First-principles data

Calculations on CaYRhGe$_2$ (space group C2/m) with DFT (r2SCAN) yield a cell volume (Z = 4) of 421.2 Å³.
With r2SCAN+rVV10, we obtain for InSeF (space group P3m1) a cell volume of 61.11 Å³, a number of atoms in the cell of 3 and a volume per atom of 20.37 Å³.
Calculations on Mn$_3$Al (space group Fm$\bar{3}$m) with DFT (PBE) (remark: not the ground state) yield a cell volume (Z = 4) of 186.9 Å³ and a volume per atom of 11.68 Å³.
Calculations on Ba$_5$Te$_2$O$_{11}$ (space group C2/m) with r2SCAN+rVV10 yield a cell volume of 586.4 Å³, a number of atoms in the cell of 36 and a volume per atom of 16.29 Å³.
Calculations on Sr$_7$Pd$_{17}$ (space group P$\bar{4}$3m) with DFT (r2SCAN) yield a cell volume (Z = 1) of 472.6 Å³ and a volume per atom of 19.69 Å³.
Calculations on LuRh$_2$ Laves phase with optB86b-vdW yield a cell volume (24 atoms) of 407.0 Å³.
With PET-OMat-S+D3(BJ) (machine-learned potential), we obtain for SnBiSe3 (space group R-3) a cell volume (hexagonal axes) of 856.6 Å³ and a number of atoms in the cell of 30.
With EAM (force field), we obtain for ZrNiCuAl (space group P$\bar{3}$m1) a cell volume of 124.1 Å³ and a number of formula units Z of 2.
With DFT-LDA, we obtain for CsScS$_2$ (space group R3m) a cell volume (hexagonal axes) of 290.1 Å³ and a number of formula units Z of 3.
Calculations on Ti2CuZn (space group I4/mmm) with PET-OMat-S (machine-learned potential) yield a cell volume (Z = 2) of 119.7 Å³.
Calculations on PbSrTa$_2$O$_6$ (space group P4/mmm) with MACE-MPA-0 (machine-learned potential) yield a cell volume (10 atoms) of 135.2 Å³.
Calculations on Lu$_3$Si$_4$ (space group Cmcm) with r2SCAN+rVV10 yield a cell volume of 523.3 Å³, a number of formula units Z of 4 and a volume per atom of 18.69 Å³.